Simulation summary

compound	space group	theory	result
Pd12Ag3Sb	P4/mmm	r²SCAN	Pd-4d N(E$_{F}$) per eV per Pd atom 1.09; Ag-4d N(E$_{F}$) per eV per Ag atom 0.10; Sb-5s N(E$_{F}$) per eV per Sb atom 0.13; Sb-5p N(E$_{F}$) per eV per Sb atom 0.31
Mg2RuZn	Imm2	r²SCAN	Ru-4d N(E$_{F}$) per eV per Ru atom 0.75; Zn-3d N(E$_{F}$) per eV per Zn atom 0.009
trigonal TaW$_{2}$	P$\bar{3}$m1	r²SCAN	Ta-5d N(E$_{F}$) per eV per Ta atom 0.37; W-5d N(E$_{F}$) per eV per W atom 0.28
orthorhombic Ca$_{2}$ZnAl$_{2}$	Immm	r²SCAN	Ca-3d N(E$_{F}$) per eV per Ca atom 0.50; Zn-3d N(E$_{F}$) per eV per Zn atom 0.011; Al-3p N(E$_{F}$) per eV per Al atom 0.33